[PET-OMat-S (machine-learned potential)] Cs3RbAuI2Cl (Pm, #6): unit-cell volume (Z = 1) = 417.2 Å³, volume per atom = 52.14 Å³
[PET-OMat-S (machine-learned potential)] NiIn4 (I4/mmm, #139): conventional cell volume (Z = 2) = 228.5 Å³
[GGA-PBEsol] Na4Cl3Br (Pm-3m, #221): cell volume = 185.3 Å³, number of atoms in the cell = 8
[r2SCAN+rVV10] Cd4ZnS4Te (Imm2): unit-cell volume = 509.4 Å³, number of formula units Z = 2
[r2SCAN-L] CaZnW2O8 (I-4): cell volume V = 288.0 Å³, number of formula units Z = 2
[GGA-PBEsol] Ga4Al3As7 (R3, #146): unit cell volume (hexagonal axes, 42 atoms) = 957.3 Å³
[r2SCAN meta-GGA] Cu2AlBS4 (I-4, #82): unit cell volume = 258.4 Å³, number of atoms in the cell = 16, volume per atom = 16.15 Å³
[r2SCAN meta-GGA] Sn5Ge10C (P3m1, #156): volume of the unit cell (16 atoms) = 402.8 Å³
[HSE06+D3(BJ)] Mg2SCl2 (P-3m1, #164): unit-cell volume (Z = 1) = 97.36 Å³
[HSE06 hybrid DFT] InGaAl4SbAs5 (Cm, #8): unit cell volume (Z = 2) = 594.3 Å³
[TM] Ni6SiGe (Fm-3m, #225): cell volume = 340.9 Å³, number of formula units Z = 4
[GGA-PBEsol] Au2CuPS4 (I-4): volume of the conventional unit cell (16 atoms) = 304.7 Å³
[r2SCAN+SOC] C49 HfSi2: unit cell volume (12 atoms) = 193.9 Å³
[r2SCAN meta-GGA] antifluorite Rb2S (Fm-3m): unit cell volume (12 atoms) = 469.8 Å³, volume per atom = 39.15 Å³
[r2SCAN+rVV10] Mn7ZnN2 (P4/mmm, #123): cell volume V = 120.3 Å³, number of formula units Z = 1
[optB88-vdW] B2 NiAl (Pm-3m): volume of the unit cell (Z = 1) = 24.08 Å³, volume per atom = 12.04 Å³
[r2SCAN meta-GGA] Cr4AlB6 (Cmmm, #65): unit cell volume (Z = 2) = 186.8 Å³
[PET-MAD-S 1.6 (machine-learned potential)] Sn2GeSi5 (Cm): volume of the unit cell = 380.7 Å³, number of formula units Z = 2
[r2SCAN meta-GGA] HgZnCdSSe2 (P1, #1): unit cell volume (Z = 1) = 154.1 Å³
[r2SCAN meta-GGA] Y2RhZn (P4/mmm, #123): cell volume V = 85.12 Å³, number of atoms in the cell = 4, volume per atom = 21.28 Å³
[PET-OMat-S (machine-learned potential)] CaGa2Te4 (Cccm, #66): cell volume = 903.5 Å³, number of atoms in the cell = 28
[r2SCAN meta-GGA] BaYLi2 (P4/mmm, #123): unit-cell volume = 133.0 Å³, number of formula units Z = 1
[r2SCAN meta-GGA] InGaPAs (P2221, #17): volume of the unit cell = 193.4 Å³, number of formula units Z = 2
[GGA-PBEsol] IrNi6CuAg4 (Imm2, #44): unit cell volume (Z = 2) = 308.4 Å³
[SevenNet-0 (machine-learned potential)] Ca3AlGa2Si2TaO14 (C2, #5): unit cell volume = 581.4 Å³, number of atoms in the cell = 46
[r2SCAN meta-GGA] Rb2(N3)Br (Pmc21, #26): volume of the conventional unit cell (Z = 2) = 293.9 Å³
[r2SCAN meta-GGA] Sr2ScRuO6 (P21/c, #14): conventional cell volume (Z = 2) = 253.2 Å³
[PET-MAD-S 1.6 (machine-learned potential)] TiSi2C3 (P3m1, #156): cell volume = 135.0 Å³, number of formula units Z = 2
[mBEEF] IrPt3 (P4/mmm, #123): volume of the unit cell (4 atoms) = 57.45 Å³, volume per atom = 14.36 Å³
[r2SCAN meta-GGA] K3InSiS4 (P21, #4): cell volume V (Z = 2) = 520.0 Å³
[r2SCANh] YMnW2O8 (P2/c, #13): cell volume (Z = 2) = 286.6 Å³
[PET-MAD-S 1.6 (machine-learned potential)] Y3Sc3RhSi2 (P-62m, #189): cell volume V (Z = 1) = 202.1 Å³, volume per atom = 22.46 Å³